DFT results

crystal  theory  remark  (V_compound − V_elements)/V_elements [%]  formation energy (E_form) [eV/atom]  ΔE vs. competing phases [eV/atom]
AuSn with Pd substituted for 5 of the 10 Au atoms and In for 2 of the 10 Sn atoms  DFT-r2SCAN  -  -2.43  -0.401  -0.0050
Ni₃Sn with Fe substituted for 7 of the 18 Ni atoms and Ga for 1 of the 6 Sn atoms  DFT-r2SCAN  it fails the test of stability  -12.4  -0.0815  0.11
PtSn with Ni on 5 of 10 Pt sites  DFT-r2SCAN  -  -7.99  -0.495  -0.024